Ta<sub>5</sub>W<sub>3</sub> (Im-3m, no. 229) by HSE06 → cell volume 273.3 Å³, number of atoms in the cell 16, volume per atom 17.08 Å³
ZnWO4 (I41/a) by vdW-DF-cx → cell volume (Z = 4) 261.1 Å³, volume per atom 10.88 Å³
Mg<sub>4</sub>TeS<sub>3</sub> (P-43m, no. 215) by PET-MAD-S 1.6 (machine-learned potential) → cell volume (8 atoms) 201.2 Å³, volume per atom 25.15 Å³
Ti2TaBi (P4/mmm) by PET-OMAD-S (machine-learned potential) → cell volume 74.25 Å³, number of atoms in the cell 4, volume per atom 18.56 Å³
BaPdAgZn (R3m, no. 160) by AM05 → cell volume (hexagonal axes) 289.9 Å³, number of atoms in the cell 12
AgMo<sub>7</sub> (Im-3m, no. 229) by SCAN → cell volume 250.9 Å³, number of atoms in the cell 16, volume per atom 15.68 Å³
Tl<sub>3</sub>Cu<sub>2</sub>CdF<sub>9</sub> (C2, no. 5) by r2SCAN+U → cell volume 450.9 Å³, number of atoms in the cell 30
Hg2STe (P-4m2) by PBEsol (remark: doubtful) → cell volume (4 atoms) 119.6 Å³, volume per atom 29.90 Å³
Bi<sub>2</sub>InRhO<sub>6</sub> (P2<sub>1</sub>/c, no. 14) by r2SCAN → cell volume 263.0 Å³, number of formula units Z 2, volume per atom 13.15 Å³
PbGeSi<sub>8</sub> (Cm, no. 8) by GFN1-xTB (tight binding) → cell volume 477.5 Å³, number of formula units Z 2, volume per atom 23.87 Å³
Ta<sub>2</sub>Te<sub>5</sub> (P2<sub>1</sub>/m, no. 11) by r2SCAN+rVV10 → cell volume 387.9 Å³, number of atoms in the cell 14
NpPd<sub>2</sub>Si<sub>2</sub> (I4/mmm, no. 139) by r2SCAN → cell volume 174.1 Å³, number of atoms in the cell 10
Ba3AgAl4 (Pmmn) by r2SCAN → cell volume 512.6 Å³, number of formula units Z 2
InGaAl2 (Pm) by r2SCAN → cell volume (8 atoms) 153.7 Å³
hcp Mg (P63/mmc) by PBEsol → cell volume 45.00 Å³, number of atoms in the cell 2
low-cristobalite GaPO<sub>4</sub> by PBEsol → cell volume (24 atoms) 342.3 Å³
Mg2Rh4TlGe (P4/mmm) by r2SCAN → cell volume (8 atoms) 119.9 Å³
YRhHgZn<sub>3</sub> (R3m, no. 160) by r2SCAN → cell volume (hexagonal axes) 303.3 Å³, number of atoms in the cell 18
Ti<sub>4</sub>CoCu (P4/mmm, no. 123) by PET-OMat-S (machine-learned potential) → cell volume 89.31 Å³, number of atoms in the cell 6, volume per atom 14.88 Å³
KNa<sub>5</sub>H<sub>5</sub>F (Pmmn, no. 59) by r2SCAN+rVV10 → cell volume 353.5 Å³, number of atoms in the cell 24
ZnHfS<sub>2</sub>O (Cc, no. 9) by vdW-DF3-opt2 → cell volume (20 atoms) 347.7 Å³
Tl<sub>3</sub>Bi<sub>3</sub>NpS<sub>8</sub> (R-3m, no. 166) by r2SCAN+rVV10 → cell volume (hexagonal axes) 1270 Å³, number of formula units Z 3
PdCu<sub>5</sub>Ag<sub>3</sub> (Imm2, no. 44) by MACE-MPA-0 (machine-learned potential) → cell volume 260.9 Å³, number of formula units Z 2, volume per atom 14.49 Å³
CaF2-type PtGa<sub>2</sub> by r2SCAN → cell volume 209.5 Å³, number of formula units Z 4